Computed values

At the GGA-PBE level, SnAgCoSb (#31) (remark: another spin order may be lower) shows a net magnetic moment of 0.66 μB per formula unit.
According to r²SCAN, Zr3Hf4N (#139) has a magnetic moment per formula unit of 0.00 μB.
According to PBE+U, Ni2IrNa3O6 (#12) has a total spin moment per formula unit of 0.00 μB.
According to r²SCAN, Mo2TaC2 (#164) has a total spin moment of 0.00 μB per formula unit.
At the r2SCAN+rVV10 level, Ge5Se4S (#63) shows a total spin moment per formula unit of 0.00 μB.
At the r2SCAN+U level, SnCoK2O4 (#82) shows a magnetic moment of 3.00 μB per formula unit.
At the r2SCANh level, SiC (#194) shows a total spin moment of 0.00 μB per formula unit.
At the r²SCAN level, Ag3P2O7 (#74) shows a total spin moment per formula unit of 0.00 μB.
At the GGA-PBEsol level, GaMnGe (#69) (remark: another spin order may be lower) shows a magnetic moment of 1.63 μB per formula unit.
At the r2SCAN+rVV10 level, CsHf2Zr2N5 (P-3m1) shows a magnetic moment of 0.00 μB per formula unit.
According to r²SCAN, alpha-AlLiO2 (#166) has a net magnetic moment per f.u. of 0.00 μ_B.
At the GGA-PBE level, CaRe2B6 (Immm) shows a magnetic moment per formula unit of 0.00 μB.
According to GGA-PBEsol, Co5Ge2Si3 (P4/mmm) (remark: another spin order may be lower) has a total spin moment per formula unit of 2.62 μB.
According to HSE, MnAg2Cl5 (#1) (remark: the magnetic order is undecided) has a total magnetic moment of 0.00 μB/formula unit.
At the r²SCAN level, ZrCaSe2 (#166) shows a magnetic moment of 0.00 μB per formula unit.
At the r²SCAN level, Zr5Ge2Bi2 (#64) shows a total magnetic moment of 0.00 μB/formula unit.